First-principles data

r2SCAN gives Pt₃Fe₅ (C2/m) a magnetisation of 1.77 T and a spin polarisation at Fermi level of -69 %. r2SCAN gives Fe₁₂SiB₅ (Immm) a magnetisation of 1.82 T and a spin polarisation at Fermi level of -44 %. r2SCAN+U gives U₂Ba₃O₇ (C2) a magnetisation of 0.21 T. r2SCAN gives Sr2Cu3O4Br2 (I4/mmm) a magnetisation of 0.058 T. r2SCAN predicts that PuCuPbS₃ (P2₁/m) has a magnetisation of 0.43 T. r2SCAN gives EuF₃ (P-3m1) a magnetisation of 1.13 T. r2SCAN predicts that MoNi14Al (P4/mmm) has a magnetisation of 0.41 T. r2SCAN predicts that Eu2MgIrO6 (P21/c) has a magnetisation of 1.08 T and a spin polarisation at Fermi level of 100 %. r2SCAN predicts that CoMoGe (Pnma) has a magnetisation of 0.29 T and a spin polarisation at Fermi level of 36 %. r2SCAN+U gives PuAuBi₂O₈ (P-1) a magnetisation of 0.065 T. r2SCAN gives PtNi₄Mn (F-43m) a magnetisation of 1.09 T and a spin polarisation at Fermi level of -71 %. r2SCAN+U gives CuLiNa₃TeO₆ (C2) a magnetisation of 0.089 T. r2SCAN predicts that Co₆GeSi (P4/mmm) has a magnetisation of 1.31 T and a spin polarisation at Fermi level of -50 %. r2SCAN+U predicts that cubic Cu₂O₄Se has a magnetisation of 0.13 T. In experiments on it, the saturation moment per atom is 0.151 μB (single crystal, 5 K, magnetometry). r2SCAN predicts that Sr4InGa (P-1) has a magnetisation of 0.001 T and a spin polarisation at Fermi level of -77 %. r2SCAN gives NbAc₃O₆Cl₃ (P2₁/m) a magnetisation of 0.050 T. r2SCAN+U gives Fe₃CuSr₄O₁₂ (Im-3m) a magnetisation of 0.51 T and a spin polarisation at Fermi level of -35 %. r2SCAN gives La4Mg3Co (P4/mmm) a magnetisation of 0.062 T and a spin polarisation at Fermi level of 16 %. r2SCAN gives InSc₃ (Pm-3m) a magnetisation of 0.24 T and a spin polarisation at Fermi level of 72 %. When InSc3 (P63/mmc) is measured, the saturation moment per atom is 0.03 μB. r2SCAN gives K2CuCl2F2 (Cmce) a magnetisation of 0.083 T. r2SCAN gives CrCo3Ir12 (P4/mmm) a magnetisation of 0.077 T and a spin polarisation at Fermi level of -12 %. r2SCAN+U gives Li4MnAlO6 (C2) a magnetisation of 0.24 T and a spin polarisation at Fermi level of 100 %. r2SCAN+rVV10 gives CuC₄N₁₀H₁₀Br₂ (P-1) a magnetisation of 0.041 T. r2SCAN gives CrBaN₃ (Cmcm) a magnetisation of 0.15 T and a spin polarisation at Fermi level of 81 %. r2SCAN+rVV10 predicts that AmCs₂Br₆ (P-3m1) has a magnetisation of 0.18 T. r2SCAN gives La2FeRu3 (R-3m) a magnetisation of 0.42 T and a spin polarisation at Fermi level of -20 %. r2SCAN+U gives MnSe₂O₆ (P2₁/c) a magnetisation of 0.28 T. r2SCAN predicts that SnFe₈Nb₃ (P3m1) has a magnetisation of 1.21 T and a spin polarisation at Fermi level of 30 %. r2SCAN+rVV10 predicts that C₆H₁₂ClCuNO₅ (Cc) has a magnetisation of 0.053 T. r2SCAN+U predicts that CrMn₂ZnO₆ (P1) has a magnetisation of 1.18 T and a spin polarisation at Fermi level of 100 %. r2SCAN predicts that Cu₄PdMn (C2/m) has a magnetisation of 0.69 T and a spin polarisation at Fermi level of -17 %. r2SCAN+rVV10 gives RuAgCs₂Cl₆ (P-3m1) a magnetisation of 0.043 T.